{"compound": "K2YO6Cl", "space_group": "Fm-3m", "method": "DD-r2SCANH+SOC", "calculated band gap [eV]": 3.98}